Simulation summary

According to r2SCAN+rVV10, LaSbSe [Imm2] has an absorptive part ε_2 of the interband dielectric function averaged from 800 to 2500 nm of 15.